Computed values

## Al2SnSe (space group I-42d, #122)
HSE06 results
conventional cell volume (16 atoms): 429.4 Å³

## Ca6Rh2Au (space group Immm, #71)
r²SCAN results
conventional cell volume (Z = 4): 977.0 Å³

## Ga3BiSb2Se6Te3 (space group P31m, #157)
r2SCAN+D3(BJ) results
conventional cell volume (15 atoms): 393.6 Å³

## Hf5CuSn3 (space group P6_3/mcm, #193)
PBEsol results
conventional cell volume: 358.6 Å³
number of formula units Z: 2

## scheelite LiLuF4
r2SCAN, at 300 K with vibrations results
conventional cell volume (24 atoms): 279.4 Å³

## BaNaBiS3 (space group P21/m)
PBEsol results
conventional cell volume: 311.4 Å³
number of atoms in the cell: 12

## RbInI2 (space group Pnma)
HSE06+D3 results
conventional cell volume (Z = 4): 668.6 Å³

## CoNb3S6 (space group P6_322, #182)
PET-OMat-S (machine-learned potential) results
conventional cell volume (Z = 2): 341.7 Å³
volume per atom: 17.08 Å³

## Cs3KAg4O4 (space group Imm2, #44)
PBEsol results
conventional cell volume (24 atoms): 607.1 Å³
volume per atom: 25.30 Å³

## VFe4CoSi2 (space group R3m, #160)
r²SCAN results
conventional cell volume (hexagonal axes, 24 atoms): 265.9 Å³

## Pb2O3 (space group P21/c)
PBEsol results
conventional cell volume: 307.1 Å³
number of formula units Z: 4
volume per atom: 15.35 Å³

## Sn2GeO6 (space group P321)
r2SCAN+rVV10 results
conventional cell volume: 294.3 Å³
number of atoms in the cell: 27
volume per atom: 10.90 Å³

## Na3In2Cl5 (space group C2/m, #12)
AM05 results
conventional cell volume (20 atoms): 535.5 Å³
volume per atom: 26.77 Å³

## CsRbCd2Br6 (space group Fm-3m)
PET-OMat-S (machine-learned potential) results
conventional cell volume: 1407 Å³
number of atoms in the cell: 40
volume per atom: 35.18 Å³

## Zr4Se2TeS5 (space group Cm)
LDA results
conventional cell volume (24 atoms): 551.9 Å³

## RbK2YI6 (space group R-3, #148)
PBEsol results
conventional cell volume (hexagonal axes, 30 atoms): 1442 Å³

## Ba2MnTeO6 (space group Fm-3m, #225)
PBEsol results
remark: not the ground state
conventional cell volume: 544.4 Å³
number of atoms in the cell: 40

## VP2O7 (space group P21)
PBE results
conventional cell volume (Z = 2): 262.3 Å³

## Ge3Si5C4 (space group Pm, #6)
MS2 results
conventional cell volume (12 atoms): 160.8 Å³

## TaNi3 (space group P21/m)
EAM (force field) results
conventional cell volume: 190.2 Å³
number of atoms in the cell: 16
volume per atom: 11.89 Å³

## Sc4PdGa3 (space group P4/mmm, #123)
r²SCAN results
conventional cell volume: 147.8 Å³
number of atoms in the cell: 8

## WCrPN (space group P3m1)
PET-OMat-S (machine-learned potential) results
conventional cell volume: 90.91 Å³
number of atoms in the cell: 8
volume per atom: 11.36 Å³

## ZrTiAu (space group Imma, #74)
PET-OMAD-S (machine-learned potential) results
conventional cell volume: 219.5 Å³
number of atoms in the cell: 12

## RuRhAg2 (space group P4/mmm, #123)
PBE results
conventional cell volume: 63.78 Å³
number of atoms in the cell: 4
volume per atom: 15.94 Å³